Simulation summary

rhombohedral Ca7Al10 (space group R-3m, no. 166) / r2SCAN / absorption cross section per unit volume of a small sphere in water from 400 to 700 nm: 17 μm²/μm³ / absorption cross section per unit volume of a small sphere in water from 700 to 1350 nm: 5.3 μm²/μm³
rhombohedral Mg4CuAu2 (space group R-3m, no. 166) / r2SCAN / absorption cross section per unit volume of a small sphere in water from 400 to 700 nm: 16 μm²/μm³ / absorption cross section per unit volume of a small sphere in water from 700 to 1350 nm: 2.5 μm²/μm³
hexagonal Hf5Sn3N (space group P63/mcm, no. 193) / r2SCAN / absorption cross section per unit volume of a small sphere in water from 400 to 700 nm: 12 μm²/μm³ / absorption cross section per unit volume of a small sphere in water from 700 to 1350 nm: 5.3 μm²/μm³
orthorhombic BaIr2Si2 (space group Fddd, no. 70) / r2SCAN / absorption cross section per unit volume of a small sphere in water from 400 to 700 nm: 16 μm²/μm³ / absorption cross section per unit volume of a small sphere in water from 700 to 1350 nm: 11 μm²/μm³